## HfZrS3Te in Cm
HSE06+D3(BJ) results
cell volume V: 282.1 Å³
number of atoms in the cell: 12

## Cd₂SiS₄ in I4̄2m, no. 121
r2SCAN+rVV10 results
cell volume V: 338.9 Å³
number of formula units Z: 2

## Cu₂ZrAs₂ in P3̄m1, no. 164
PET-OMAD-S (machine-learned potential) results
cell volume V: 83.53 Å³
number of formula units Z: 1

## ZrBCl in P3̄m1, no. 164
optB86b-vdW results
cell volume V (6 atoms): 93.18 Å³

## BaAg₄PbGe₂S₈ in C2, no. 5
r2SCAN results
cell volume V: 745.9 Å³
number of formula units Z: 2
volume per atom: 23.31 Å³

## LaNaOS in P4/nmm
PBEsol results
cell volume V (8 atoms): 154.9 Å³

## Ag₂AuTlTiO₄ in P4̄2m, no. 111
PBEsol results
cell volume V (Z = 1): 170.8 Å³
volume per atom: 18.98 Å³

## ScHfLuTi₅ in Amm2, no. 38
r2SCAN results
cell volume V: 319.2 Å³
number of formula units Z: 2
volume per atom: 19.95 Å³

## CoNi3Cu6 in C2
SevenNet-0 (machine-learned potential) results
cell volume V: 226.9 Å³
number of formula units Z: 2

## BeP2 in I41/amd
r2SCAN results
cell volume V: 187.9 Å³
number of formula units Z: 4
volume per atom: 15.66 Å³

## Ge2CdO2I2 in C2/m
vdW-DF3-opt2 results
cell volume V (Z = 2): 320.9 Å³

## Fe₅Pt₄Pd in P2/m, no. 10
EAM (force field) results
cell volume V: 129.0 Å³
number of formula units Z: 1
volume per atom: 12.90 Å³